Simulation summary

Crystal	Space group	Case	Functional	Remark	Result
In4AlN4Sb	R3m, No. 160	-	GGA-PBEsol	-	DOS within ~0.2 eV of EF 0.148 states/eV per atom
Sc2ZrN3	Immm	(105) surface	GGA-PBEsol	-	specific surface energy 1.83 J/m2
1T-VS2	P-3m1	dilute Cu solute	r2SCAN+rVV10	it replaces V	heat of solution ΔH_sol at the solubility limit 1.44 eV; solute relaxation volume 0.0 Å³ per solute atom; solute magnetic moment -0.4 μ_B
Ti4N3	C2/m	-	r²SCAN	-	g(EF) 0.38 per eV per atom
rhombohedral Al6Ge5(10-11)/hexagonal AgCoO2(0001)	-	-	r2SCAN+rVV10	-	smallest cross-interface atomic separation 1.80 Å; dipole-induced potential shift at the interface 0.834 eV
Ni3PtN	Pm-3m, No. 221	-	HSE	-	volume per atom 10.6 Å³ per atom
glassy As12Se88	-	-	r2SCAN+rVV10	a learned potential made the glass; this method failed its lab check; its conductivities tend to be low	Allen-Feldman thermal conductivity at 100 K 0.127 W m-1 K-1; Allen-Feldman thermal conductivity at 150 K 0.133 W m-1 K-1; Allen-Feldman thermal conductivity at 200 K 0.135 W m-1 K-1; Allen-Feldman thermal conductivity at 250 K 0.137 W m-1 K-1; Allen-Feldman thermal conductivity at 400 K 0.138 W m-1 K-1; Allen-Feldman thermal conductivity at 500 K 0.138 W m-1 K-1
Na2UPuN4	P2/m	-	r²SCAN	-	nearest-neighbour U–N distance 2.17 Å; nearest-neighbour Pu–N distance 2.31 Å; nearest-neighbour Na–N distance 2.60 Å
Mn3Nb(PO4)6(0001) slab	R3, No. 146	Mn-terminated, with 3 O, 3 O, 3 P, 3 O and MnO3 beneath	r²SCAN	-	vacuum work function 7.47 eV
MgTeO4	P2/c, No. 13	point defect V_O, site 4g at 0.24 0.12 0.59	DD-RSH-CAM	further charges may be stable	(2+/+) CTL above the VBM 2.16 eV; (2+/+) CTL below the CBM 3.17 eV; (+/0) CTL above the VBM 2.50 eV; (+/0) CTL below the CBM 2.83 eV
ZrIr7	Fm-3m, No. 225	-	HSEsol	-	volume per atom 14.4 Å³ per atom
Hf2InP	R3m, No. 160	-	r²SCAN	-	real part ε1 of the complex permittivity for 633 nm light 5.3; optical dielectric constant (imaginary part, 633 nm) 19
YbTaRu2	P4/mmm, No. 123	-	r²SCAN	-	abs(m_spin) on Yb (SOC) 0.32 μ_B
ZnAl2O4 spinel	Fd-3m, No. 227	point defect Mo_Al, 1 in 8	r²SCAN	-	calculated E_gap (HOMO-LUMO) 1.784 eV
CsRuCl6	R-3m, No. 166	-	r2SCAN+rVV10	-	volume per atom 28.0 Å³ per atom
Al4TiO8	C2/m	neutral Al vacancy, site 4i at 0.46 0 0.29, Al-rich	r²SCAN	-	formation energy before geometry optimization 13.45 eV; change in net magnetic moment 3 μ_B
Bi3Se4	R-3m, No. 166	-	r2SCAN+rVV10	-	linear thermal expansion coefficient αa at 300 K 2.7 ppm/K; linear thermal expansion coefficient αb at 300 K 2.7 ppm/K; linear thermal expansion coefficient along the c axis at 300 K 51.0 ppm/K
Mg3Au2Sn	P4/mmm, No. 123	-	r²SCAN	-	volume-normalized absorption cross section of a small nanosphere in water (400–700 nm) 11 μm²/μm³; volume-normalized absorption cross section of a small nanosphere in water (700–1350 nm) 1.5 μm²/μm³
Sn4AsTe7	P-3m1, No. 164	-	r2SCAN+rVV10	-	g(EF) 0.39 per eV per atom
CdPbSTe	Pmm2, No. 25	-	GGA-PBEsol	-	compression modulus 34 GPa
Sr5Ca3Te8	R-3m, No. 166	-	r2SCAN and r2SCAN+rVV10	-	highest polar LO phonon frequency 206 cm⁻¹
C10H4N2S2	P-1	-	r2SCAN+rVV10	-	nitrogen electric field gradient (Vzz) -7.61 ×10²¹ V/m²; η of the EFG at N 0.33; N quadrupolar coupling constant CQ (absolute value) 3.76 MHz; N NQR frequency ν_NQR (highest line) 3.13 MHz; sulfur electric field gradient (Vzz) 17.4 ×10²¹ V/m²; η of the EFG at S 0.65
I4/mcm Ir3Si(001) on Cmce Bi2TeO6(010)	-	-	r2SCAN+rVV10	-	smallest cross-interface atomic separation 1.69 Å; dipole-induced potential shift at the interface -0.515 eV
Li8AuIn2	R-3m, No. 166	-	r²SCAN	-	visible light transmission (VLT) through a 10 nm film 52 %; width of the photon-energy range with hyperbolic dispersion 0.00 eV; ⟨ε2^inter⟩ (800–2500 nm) 38